r2SCAN+rVV10 run on YBiS3 [P21/m] finished: vib. entropy (50 K) = 22.5 J/(mol K), vib. entropy (100 K) = 60.0 J/(mol K), vib. entropy (200 K) = 124.5 J/(mol K), vib. entropy (298 K) = 169.5 J/(mol K), vib. entropy (600 K) = 253.5 J/(mol K), vib. entropy (1000 K) = 316.5 J/(mol K)
harmonic phonons in HSE06 (as a correction to r2SCAN's) run on dolomite-type MgSn(BO3)2 finished: phonon entropy at 298 K calculated with the HSE06 hybrid functional = 128 J/(mol K), harmonic vibrational specific heat Cv at T = 298 K calculated with HSE06 = 151 J/(mol K), upper-to-lower edge frequency ratio of the lowest phonon band gap (HSE06, 1 if no gap) = 1.33, HSE06 highest zone-center phonon frequency without the non-analytical correction = 1267 cm^-1, largest imaginary phonon frequency (HSE06, given as negative, 0 if none) = 0 cm^-1, lowest zone-center optical phonon frequency (HSE06, imaginary shown as negative) = 220 cm^-1